Q: What does r2SCAN meta-GGA give for In2PSb in Amm2?
A: The cell volume V is 608.3 Å³ and the number of formula units Z is 6.

Q: What does r2SCAN meta-GGA give for MgAc2O4 in I4/mmm?
A: The unit cell volume is 205.5 Å³ and the number of formula units Z is 2.

Task: estimate the r2SCAN meta-GGA result for BaMnGe in P4/nmm.
Answer: conventional cell volume 161.8 Å³, number of atoms in the cell 6 and volume per atom 26.97 Å³

Q: What does r2SCAN meta-GGA give for Y6Zn4AlGa in C2/m?
A: The unit cell volume is 548.2 Å³ and the number of atoms in the cell is 24.

Task: estimate the r2SCAN meta-GGA result for Hf2Ta2C2AsP in Pm.
Answer: volume of the conventional unit cell 232.0 Å³ and number of formula units Z 2

Q: What does HSE06 hybrid DFT give for SrAu5 in P6/mmm?
A: The unit cell volume (Z = 1) is 128.9 Å³.

Task: estimate the PET-OMat-S (machine-learned potential) result for CuIr in P4/mmm.
Answer: cell volume V 26.72 Å³, number of formula units Z 1 and volume per atom 13.36 Å³

Task: estimate the r2SCAN meta-GGA result for CsClF in I4/mmm.
Answer: unit-cell volume (Z = 4) 344.9 Å³

Q: What does HSE06 hybrid DFT give for Ba2ScBiTi2O9 in Cmmm?
A: The conventional cell volume (30 atoms) is 383.3 Å³ and the volume per atom is 12.78 Å³.

Q: What does r2SCAN+U+rVV10 give for CrVTeBr3 in Ima2?
A: The volume of the conventional unit cell (24 atoms) is 637.2 Å³.

Q: What does r2SCAN meta-GGA give for Cu5(SeO3)4Cl2 in P21/c?
A: The unit cell volume is 688.2 Å³ and the number of atoms in the cell is 46.

Task: estimate the r2SCAN meta-GGA result for Ca3GdTe4 in Pmmm.
Answer: volume of the unit cell (8 atoms) 253.2 Å³

Task: estimate the PET-OMAD-S (machine-learned potential) result for ZrNbAs in P4/nmm.
Answer: unit cell volume (Z = 2) 107.5 Å³ and volume per atom 17.91 Å³

Q: What does r2SCAN meta-GGA give for Mn2Co in I4/mmm?
A: The unit cell volume (Z = 2) is 75.24 Å³.

Q: What does PET-OMAD-S (machine-learned potential) give for HfWO5 in Pmn2_1?
A: The unit cell volume (14 atoms) is 197.5 Å³.

Q: What does r2SCAN meta-GGA give for W2Au3Zn in P4/mmm?
A: The cell volume V (6 atoms) is 96.15 Å³.

Task: estimate the HSE06 hybrid DFT result for Ca4Sn2Te3Se3 in C2/m.
Answer: cell volume V 713.6 Å³, number of formula units Z 2 and volume per atom 29.73 Å³

Task: estimate the r2SCAN meta-GGA result for Lu2N in R-3m.
Answer: cell volume (hexagonal axes, 18 atoms) 333.4 Å³

Task: estimate the r2SCAN meta-GGA result for ScCl3 in Pm-3m.
Answer: volume of the unit cell (4 atoms) 122.6 Å³

Task: estimate the r2SCAN+rVV10 result for Cd24Be7CrSe32 in P-43m.
Answer: unit cell volume 1624 Å³ and number of atoms in the cell 64

Task: estimate the PBE+U result for RbK2Fe2F7 in I4/mmm.
Answer: unit cell volume (Z = 2) 388.6 Å³

Q: What does BLYP give for Ni5Au in P4/mmm?
A: The volume of the conventional unit cell is 77.38 Å³ and the number of atoms in the cell is 6.

Q: What does GGA-PBE give for Pb2HgSe3 in P-3m1?
A: The volume of the unit cell is 168.5 Å³, the number of formula units Z is 1 and the volume per atom is 28.08 Å³.

Task: estimate the GGA-PBE result for ordered Sn0.8Ge0.2Se0.2Te0.8 in R3m.
Answer: conventional cell volume (hexagonal axes) 933.3 Å³, number of atoms in the cell 30 and volume per atom 31.11 Å³